formula  space group  theory  conventional cell volume (hexagonal axes) [Å³]  number of atoms in the cell  volume per atom [Å³]
In2C3N6  R32  PBEsol  474.7  33  14.38